Task: estimate the r2SCAN+rVV10 result for Mo3 S6 Se2 W1 [P6̄m2].
Answer: shear modulus 39.3 GPa, Young's modulus of elasticity 95.8 GPa, Poisson's ratio 0.22, mass density 6.09 g/cc, bulk modulus B 40.2 GPa and elastic anisotropy (universal index) 5.3

Task: estimate the r2SCAN result for As4 Ni3 Zr3 [I4̄3d].
Answer: shear modulus 75.1 GPa, Young's modulus of elasticity 193 GPa, Poisson's ratio 0.28, mass density 7.74 g/cc, bulk modulus B 150 GPa and elastic anisotropy (universal index) 0.03

Task: estimate the r2SCAN result for Ag2 Sc1 [I4/mmm].
Answer: shear modulus 40.2 GPa, Young's modulus of elasticity 106 GPa, Poisson's ratio 0.32, mass density 7.78 g/cc, bulk modulus B 98.5 GPa and elastic anisotropy (universal index) 2.4

Task: estimate the r2SCAN result for orthorhombic antiperovskite Ca₃AsN.
Answer: shear modulus 50 GPa and Young's modulus of elasticity 119 GPa

Task: estimate the r2SCAN+rVV10 result for Ag1 Ba4 F4 Na3 Te4 [P4̄2m].
Answer: shear modulus 20 GPa and Young's modulus of elasticity 52 GPa

Task: estimate the r2SCAN+rVV10 result for Sn2SiS4 [P21].
Answer: shear modulus 11 GPa and Young's modulus of elasticity 29 GPa

Task: estimate the r2SCAN+U result for Mn1 O6 Pd1 Ru1 [C2/c].
Answer: shear modulus 79.5 GPa, Young's modulus of elasticity 205 GPa, Poisson's ratio 0.29, mass density 6.28 g/cc, bulk modulus B 147 GPa and elastic anisotropy (universal index) 0.94

Q: What does r2SCAN give for Ag4 Au1 F5 [Immm]?
A: The shear modulus is 11.5 GPa, the Young's modulus of elasticity is 32.7 GPa, the Poisson's ratio is 0.42, the mass density is 7.69 g/cc, the bulk modulus B is 53.6 GPa and the elastic anisotropy (universal index) is 8.1.

Task: estimate the r2SCAN result for YCu2GaSi [I4mm].
Answer: shear modulus 61.2 GPa, Young's modulus of elasticity 156 GPa, Poisson's ratio 0.27, mass density 6.43 g/cc, bulk modulus B 114 GPa and elastic anisotropy (universal index) 0.21

Q: What does r2SCAN give for Cr3 O5 Rb1 [P2₁/m]?
A: The shear modulus is 70 GPa and the Young's modulus of elasticity is 176 GPa.

Q: What does r2SCAN give for TaRh3Ga2 [P4/mmm]?
A: The shear modulus is 105 GPa, the Young's modulus of elasticity is 275 GPa, the Poisson's ratio is 0.30, the mass density is 12.3 g/cc, the bulk modulus B is 233 GPa and the elastic anisotropy (universal index) is 0.12.

Q: What does r2SCAN give for La2Pt4AlSi3 [P-4m2]?
A: The shear modulus is 49.6 GPa, the Young's modulus of elasticity is 134 GPa, the Poisson's ratio is 0.35, the mass density is 10.5 g/cc, the bulk modulus B is 147 GPa and the elastic anisotropy (universal index) is 1.3.